| Compound | Symmetry | System | Functional | Result |
|---|---|---|---|---|
| CuAl0.75Ga0.25S2 | I-42d | random alloy | HSE | theoretical electronic band gap E<sub>g</sub> with SOC included 2.79 eV; theoretical band gap bowing parameter 0.56 eV |
| Ba2Au | P-3m1 | - | SOGGA | theoretical electronic band gap 0.0 eV |
| AlCe<sub>2</sub>Ge<sub>6</sub> | C2/m | - | r²SCAN | single-crystal elastic constant C44 52.6 GPa; single-crystal elastic constant C55 51.9 GPa; single-crystal elastic constant C66 47.9 GPa; single-crystal elastic constant C15 1.4 GPa; single-crystal elastic constant C25 0.9 GPa; single-crystal elastic constant C35 -2.7 GPa |
| GaBaLiF<sub>6</sub> | P312 | - | r2SCAN shifted to the HSE06 gap | ordinary-ray index of refraction at a wavelength of 589 nm 1.44; c-axis refractive index at 589 nm 1.45 |